First-principles data

r²SCAN+U gives Y2ZnNiO6 in R-3, #148 a m*_DOS (electrons) of 5.6 m₀, an effective density of states in the conduction band at 300 K of 3.3e+20 cm^-3, an energy separation to the next conduction band of 0.68 eV, a m_h* of 1.8 m₀, a density of states effective mass of holes of 5.6 m₀ and a N_v at 300 K of 3.4e+20 cm^-3.

r²SCAN+rVV10 predicts that amorphous Sb0.53Se0.47 (remark: a learned potential made the glass) has an isochoric specific heat capacity from harmonic phonons at 500 K of 0.243 kJ/(kg K) and an isochoric specific heat capacity from harmonic phonons at 600 K of 0.243 kJ/(kg K).

PBEsol predicts that Rh8Co in I4/mmm, #139 (remark: doubtful: the run may have ended in a false, metastable or unconverged electronic or spin state) has a lattice parameter a of 7.956 Å, a unit cell dimension c of 3.748 Å, a volumetric mass density of 12.35 g cm⁻³, an avg. NN distance r_NN of 2.626 Å, a smallest first-neighbour distance of cobalt of 2.632 Å and a d_max from Co to its first coordination shell of 2.635 Å.

BLYP predicts that Ba2SH2 in P-3m1 (at 8 GPa) has a static relative permittivity of 9.3.

MACE-MPA-0+D3(BJ) (machine-learned potential) gives Li2InBS4 in I-4, #82 an elastic stiffness constant C44 of 34.57 GPa, a VRH Poisson's ratio of 0.320, a speed of sound (longitudinal, polycrystalline) of 5.387 km/s, a transverse sound velocity v_t of the polycrystalline aggregate of 2.775 km/s and a Θ_D (elastic) of 350.6 K.

r²SCAN with HSE06 band edges gives As-site N (NAs) in cubic boron arsenide a zero-phonon line energy E_ZPL for capture of a hole by the defect with charge -1 of 1.64 eV, a relaxation energy for hole capture in charge state -1 of 0.51 eV, a ⟨ħω⟩ (h⁺ capture, initial q = -1) of 43 meV, a S (Huang–Rhys, lower bound) for h⁺ capture at q = -1 of 11.8, a classical activation barrier to radiationless hole capture at a centre of charge -1 of 0.63 eV and a free-to-bound emission peak (radiative hole capture, initial q = -1) of 1.13 eV.

Boltzmann equation in r²SCAN gives Zn3BeSe4 in P-43m, #215 a fractional contribution of intermode tunnelling to κ_ph at T = 300 K from the phonon Boltzmann equation in r2SCAN of 0.95 %, a max-to-min anisotropy ratio of the phonon thermal conductivity at 300 K from r²SCAN BTE calculations of 1.00, a smallest eigenvalue of the κ_L tensor at 300 K (r2SCAN-BTE) of 15.96 W m⁻¹ K⁻¹, an average phonon linewidth-to-frequency ratio at 300 K from the Boltzmann transport equation with r2SCAN of 0.66 %, an isotropic average of the lattice thermal conductivity tensor at 300 K (Boltzmann transport, r2SCAN meta-GGA) of 15.96 W m⁻¹ K⁻¹ and a r²SCAN κ_l,avg at T = 300 K and grain size d = 20 nm of 3.41 W m⁻¹ K⁻¹.

PET-MAD-S 1.6 (machine-learned potential) predicts that Sn5Ge2Si3 in R3m, #160 (at 2 GPa) has a lowest ω_opt(Γ) (< 0 if imaginary) of 27.63 1/cm.

r²SCAN with spin–orbit coupling predicts that TaFe2Rh in P4/mmm has a Ta orbital moment for magnetization along the c axis of -0.042 μB, a Rh orbital moment for magnetization along the c axis of 0.007 μB, an orbital magnetic moment of tantalum with spins along the a axis of -0.042 μB and an orbital magnetic moment of iron with spins along the a axis of 0.059 μB.

r2SCAN gives a complex of In-site Ga and a vacancy on the O sublattice (GaIn–VO) in cubic indium oxide an E_b (positive = bound) for (Ga_In-V_O)²⁺ formed from Ga_In⁰ + V_O²⁺ of 0.49 eV.

MACE-MPA-0 (machine-learned potential) predicts that AuGaI4 in I-4, #82 (remark: doubtful: it relaxed to a cell whose proportions differ from the given one's by over 8%) has a formation energy from the elements of -0.50 eV/atom.

r2SCAN gives RhIrZn6 in Pmm2, #25 an EFG tensor eigenvalue V_zz for Rh of 1.33 ×10²¹ V/m².

r2SCAN gives KFeCrS3 in P21/m, #11 an electron occupation of the 3p subshell per potassium atom of 6.0, an occupied K 3p band center relative to the Fermi level of -14.43 eV, an electron occupation of the 3d subshell per iron atom of 6.4, an occupied Fe 3d band center relative to the Fermi level of -3.49 eV, an electron occupation of the 3d subshell per chromium atom of 4.7 and an occupied Cr 3d band center relative to the Fermi level of -2.76 eV.

r2SCAN gives AgCu2S2O10 in C2/m (-2% uniaxial strain along [010]) an atomic volume of 11.9 Å3/atom.

r2SCAN gives Hf2IrN2 in I4/mmm a net magnetization of 0.00 μB per atom.

mBEEF predicts that the (110) facet of Hf3Pd5 in P4/mmm, #123 (9.6 Å film) has a D(E) averaged from about 0.2 eV below to about 0.2 eV above E_F of 0.599 states/eV per atom.

HSE06 gives Mg4SnS6 in Cc a calculated smallest valence-to-conduction band separation at the same k-point of 3.45 eV, a calculated band gap in the presence of spin-orbit coupling of 3.43 eV and a calculated minimum vertical band gap in the presence of SOC of 3.44 eV.

r2SCAN predicts that PdPt2Be3 in P-3m1 has an electron occupation of the 4d subshell per palladium atom of 9.2, an occupied Pd 4d band center relative to the Fermi level of -4.37 eV, an electron occupation of the 5d subshell per platinum atom of 8.9 and an occupied Pt 5d band center relative to the Fermi level of -4.59 eV.

PBEsol predicts that ScNbTe3 in R3m, #160 has a volumetric mass density of 6.60 g cm⁻³, a decomposition energy (negative if stable) of 178 meV/atom and a density of states at the Fermi energy of 0.46 per eV per atom.

r²SCAN+rVV10 predicts that NaLiNbCl6 in P-31c, #163 has a calculated smallest valence-to-conduction band separation at the same k-point of 0.32 eV.

r²SCAN+rVV10 predicts that Na2C4H in Pmmm, #47 (no spin) has an atomic volume of 16.1 Å3/atom.

r2SCAN gives Y3HfN4 in Cmmm, #65 an electronic density of states N(E_F) with SO coupling of 0.14 per eV per atom and an atomization energy per atom with SOC of 6.65 eV/atom.

r2SCAN gives YMoN2 in Pnma an EFG tensor eigenvalue V_zz for Y of 3.13 ×10²¹ V/m², an electric field gradient asymmetry η at the yttrium nucleus of 0.50, an EFG tensor eigenvalue V_zz for Mo of -9.25 ×10²¹ V/m², an electric field gradient asymmetry η at the molybdenum nucleus of 0.38, an unsigned quadrupole coupling constant (QCC) of Mo of 4.92 MHz and a highest NQR transition frequency for Mo of 1.44 MHz.

r²SCAN+SOC predicts that a neutral vacancy on the N sublattice (VN) (site 1 of 5) in Hf4Ti2CN5 in P3m1, #156 (48-atom cell, from the pure elements) (remark: doubtful: it includes the strain energy of another functional's geometry) has a ΔE_f of 3.16 eV.